Computed values

hexagonal Nd3FeGaS7 (#173) / DFT-r2SCAN / centroid of the Nd-projected phonon DOS 104 cm-1 / centroid of the Fe-projected phonon DOS 131 cm-1 / centroid of the Ga-projected phonon DOS 188 cm-1 / centroid of the S-projected phonon DOS 236 cm-1
Y2O3(110)–Rh(001) interface / r2SCAN+rVV10 (remark: this method failed a lab check: a work of adhesion's change between two substrates) / work of separation 1.89 J/m² / work of adhesion (capped at twice the metal surface energy) 1.89 J/m² / Young's contact angle 113 degrees
orthorhombic LuNiIn2 (#63), ε_biax = -1.2% in the (001) plane / DFT-r2SCAN / longest In bond length in the first coordination shell 3.340 Å / strain perpendicular to the (001) plane 1.448 %
monoclinic HgNO2 (#14), at p = 1.5 GPa / DD-RSH-CAM+SOC / computed VBM–CBM gap 4.29 eV
(NH4)2B12H12 (Fm-3) / r2SCAN+rVV10 / principal component of the electric field gradient at the nitrogen site 0.00 ×10²¹ V/m² / principal component of the electric field gradient at the boron site -0.81 ×10²¹ V/m² / boron electric field gradient (EFG) asymmetry parameter 0.12 / B quadrupolar coupling magnitude 0.793 MHz / maximum boron nuclear quadrupole resonance (NQR) frequency 0.397 MHz
rhombohedral RuRh2PtGa4 (#166) / DFT-r2SCAN / cell volume per atom 13.8 Å3/atom
tetragonal CoSnWO6 (#113) / r2SCAN+U+rVV10 / cell volume per atom 11.3 Å3/atom
stannite Cu2HgSnS4 / HISS / cell volume per atom 21.3 Å3/atom
W (Pm-3n) / DFT-r2SCAN / √⟨u²⟩ per Cartesian component for W at 298 K 0.049 Å
orthorhombic Co2NiPt6 (#69) / DFT-r2SCAN / saturation magnetization 0.68 T / spin polarization ratio at the Fermi level -50 %
AgGaGeSe4 (I-4) / r2SCAN+rVV10 / CBM effective mass 0.20 m_0
orthorhombic Cs3PO4 (#62) / DFT-r2SCAN / electronic contribution to the dielectric constant 2.70 / ε_0 − ε_∞ 5.78 / optical refractive index 1.64 / refractive index anisotropy (Δn) 0.011 / reflectance in the transparent region below the gap 0.059 / electronic polarizability α_e 15.3 Å³ per formula unit
triclinic Ge4C (#2) / HSEsol / electronic DOS in a window of about ±0.4 eV centered on the Fermi energy 0.034 states/eV per atom
orthorhombic V2SiO5 (#70) / DFT-HSE06 / HSE06 mean altermagnetic band splitting 0.053 eV
Ta2Si (Pnma) / DFT-r2SCAN / Bader volume averaged over Ta sites 15.7 Å3 / Bader volume averaged over Si sites 17.3 Å3
tetragonal Ba3Hf2O7 (#139), ε_biax = +1.5% in the (100) plane / r2SCAN+D3(BJ)-ATM / lowest Γ-point phonon frequency excluding acoustic modes (imaginary reported as negative) 62.94 cm-1 / one-third of the trace of the high-frequency dielectric tensor 4.144 / zero-frequency electronic refractive index (directional average) 2.036